DFT results

Q: What does r2SCAN+rVV10 give for Fr$_{2}$PoSe$_{4}$ (space group Cmcm)?
A: The volume of the unit cell (28 atoms) is 1041 Å³.

Q: What does PBEsol give for MoRu3Si2 (space group P4/mmm)?
A: The volume of the unit cell is 77.70 Å³, the number of formula units Z is 1 and the volume per atom is 12.95 Å³.

Q: What does r2SCAN+rVV10 give for C4H7NO5 (space group P212121)?
A: The volume of the unit cell (Z = 4) is 542.6 Å³ and the volume per atom is 7.980 Å³.

Q: What does PBEsol give for AlN (space group Fm-3m)?
A: The volume of the unit cell (8 atoms) is 66.38 Å³.

Q: What does LDA give for ZnAg3 (space group Cmmm)?
A: The volume of the unit cell is 123.1 Å³ and the number of atoms in the cell is 8.

Q: What does PBEsol give for monoclinic Ag2ZnGeS4 (space group Pc)?
A: The volume of the unit cell (16 atoms) is 334.1 Å³.

Task: estimate the r2SCAN result for Cu$_{3}$AsSe$_{3}$S (space group Cm).
Answer: volume of the unit cell 328.2 Å³, number of atoms in the cell 16 and volume per atom 20.51 Å³

Task: estimate the r2SCAN+rVV10 result for Sc(SCN)Cl$_{2}$ (space group Pmc2$_{1}$).
Answer: volume of the unit cell 256.8 Å³ and number of atoms in the cell 12

Q: What does HSE06+D3 give for KAuTe (space group P6$_{3}$/mmc)?
A: The volume of the unit cell is 171.7 Å³, the number of atoms in the cell is 6 and the volume per atom is 28.61 Å³.

Task: estimate the PBE result for NbWCN (space group P3m1).
Answer: volume of the unit cell (Z = 1) 43.18 Å³

Task: estimate the r2SCAN result for Hf$_{2}$NbB$_{4}$N (space group P6$_{3}$/mmc).
Answer: volume of the unit cell 161.1 Å³ and number of atoms in the cell 16

Task: estimate the r2SCAN result for CaMnTiN$_{3}$ (space group Cc).
Answer: volume of the unit cell 322.3 Å³ and number of atoms in the cell 24

Q: What does PBEsol give for Co3Al2 (space group R-3m)?
A: The volume of the unit cell (hexagonal axes, 30 atoms) is 370.7 Å³.

Task: estimate the r2SCAN result for Cr2Se3 (space group P-1).
Answer: volume of the unit cell (Z = 4) 407.0 Å³

Q: What does r2SCAN give for orthorhombic TbFe6Sn6 (space group Cmcm)?
A: The volume of the unit cell (52 atoms) is 910.5 Å³.

Task: estimate the PBEsol result for VNb (space group Pmm2).
Answer: volume of the unit cell 122.4 Å³ and number of formula units Z 4